Q: What does r²SCAN+U give for orthorhombic LuFeO$_3$?
A: The isochoric heat capacity (50 K) is 16.0 J/(mol K), the isochoric heat capacity (100 K) is 40.0 J/(mol K), the isochoric heat capacity (200 K) is 79.0 J/(mol K), the isochoric heat capacity (298 K) is 98.5 J/(mol K), the isochoric heat capacity (600 K) is 117.0 J/(mol K) and the isochoric heat capacity (1000 K) is 122.0 J/(mol K).

Task: estimate the r2SCAN result for D022 VPt3 [I4/mmm].
Answer: isochoric heat capacity (50 K) 34.4 J/(mol K), isochoric heat capacity (100 K) 70.8 J/(mol K), isochoric heat capacity (200 K) 90.8 J/(mol K), isochoric heat capacity (298 K) 95.6 J/(mol K), isochoric heat capacity (600 K) 98.8 J/(mol K) and isochoric heat capacity (1000 K) 99.2 J/(mol K)

Task: estimate the r2SCAN result for intermetallic Zr$_5$GaSn$_3$ [P6$_3$/mcm].
Answer: isochoric heat capacity (50 K) 68.4 J/(mol K), isochoric heat capacity (100 K) 153.0 J/(mol K), isochoric heat capacity (200 K) 202.5 J/(mol K), isochoric heat capacity (298 K) 214.2 J/(mol K), isochoric heat capacity (600 K) 221.4 J/(mol K) and isochoric heat capacity (1000 K) 223.2 J/(mol K)

Q: What does r2SCAN give for intermetallic Sr$_{11}$In$_7$ [Fm$\bar{3}$m]?
A: The isochoric heat capacity (50 K) is 292 J/(mol K), the isochoric heat capacity (100 K) is 398 J/(mol K), the isochoric heat capacity (200 K) is 436 J/(mol K), the isochoric heat capacity (298 K) is 443 J/(mol K), the isochoric heat capacity (600 K) is 448 J/(mol K) and the isochoric heat capacity (1000 K) is 448 J/(mol K).

Task: estimate the r²SCAN+U result for alpha-cobalt metavanadate (CoV2O6).
Answer: isochoric heat capacity (50 K) 21.6 J/(mol K), isochoric heat capacity (100 K) 65.7 J/(mol K), isochoric heat capacity (200 K) 128.7 J/(mol K), isochoric heat capacity (298 K) 162.9 J/(mol K), isochoric heat capacity (600 K) 203.4 J/(mol K) and isochoric heat capacity (1000 K) 216.0 J/(mol K)

Task: estimate the r2SCAN result for intermetallic Mo$_6$Co$_7$ [R$\bar{3}$m].
Answer: isochoric heat capacity (50 K) 68 J/(mol K), isochoric heat capacity (100 K) 187 J/(mol K), isochoric heat capacity (200 K) 277 J/(mol K), isochoric heat capacity (298 K) 302 J/(mol K), isochoric heat capacity (600 K) 318 J/(mol K) and isochoric heat capacity (1000 K) 322 J/(mol K)

Q: What does r²SCAN+U give for silver iron vanadium oxide (Ag$_3$FeV$_2$O$_8$) [C2/c]?
A: The isochoric heat capacity (50 K) is 78 J/(mol K), the isochoric heat capacity (100 K) is 150 J/(mol K), the isochoric heat capacity (200 K) is 234 J/(mol K), the isochoric heat capacity (298 K) is 276 J/(mol K), the isochoric heat capacity (600 K) is 325 J/(mol K) and the isochoric heat capacity (1000 K) is 340 J/(mol K).

Q: What does r2SCAN give for cobalt tin sulfide (Co$_4$SnS$_8$) [F$\bar{4}$3m]?
A: The isochoric heat capacity (50 K) is 39 J/(mol K), the isochoric heat capacity (100 K) is 125 J/(mol K), the isochoric heat capacity (200 K) is 239 J/(mol K), the isochoric heat capacity (298 K) is 281 J/(mol K), the isochoric heat capacity (600 K) is 312 J/(mol K) and the isochoric heat capacity (1000 K) is 320 J/(mol K).

Q: What does r2SCAN give for Cs$_2$HAsO$_4$·2H$_2$O [P2$_1$/c]?
A: The isochoric heat capacity (50 K) is 77 J/(mol K), the isochoric heat capacity (100 K) is 125 J/(mol K), the isochoric heat capacity (200 K) is 175 J/(mol K), the isochoric heat capacity (298 K) is 209 J/(mol K), the isochoric heat capacity (600 K) is 266 J/(mol K) and the isochoric heat capacity (1000 K) is 298 J/(mol K).

Experiment gives HfO2 (phase not stated) a heat capacity of 60.3 J/(mol K) (298 K).
Q: What does r2SCAN give for tetragonal hafnium oxide (HfO2)?
A: The isochoric heat capacity (50 K) is 11.4 J/(mol K), the isochoric heat capacity (100 K) is 25.5 J/(mol K), the isochoric heat capacity (200 K) is 45.3 J/(mol K), the isochoric heat capacity (298 K) is 56.7 J/(mol K), the isochoric heat capacity (600 K) is 69.0 J/(mol K) and the isochoric heat capacity (1000 K) is 72.6 J/(mol K).

Task: estimate the r2SCAN result for scandium ruthenium phosphide (ScRu$_6$P$_4$) [P$\bar{6}$m2].
Answer: isochoric heat capacity (50 K) 41 J/(mol K), isochoric heat capacity (100 K) 123 J/(mol K), isochoric heat capacity (200 K) 212 J/(mol K), isochoric heat capacity (298 K) 242 J/(mol K), isochoric heat capacity (600 K) 266 J/(mol K) and isochoric heat capacity (1000 K) 272 J/(mol K)

Q: What does r2SCAN give for ThPdIn [P-62m]?
A: The isochoric heat capacity (50 K) is 39.0 J/(mol K), the isochoric heat capacity (100 K) is 61.8 J/(mol K), the isochoric heat capacity (200 K) is 71.1 J/(mol K), the isochoric heat capacity (298 K) is 73.2 J/(mol K), the isochoric heat capacity (600 K) is 74.4 J/(mol K) and the isochoric heat capacity (1000 K) is 74.7 J/(mol K).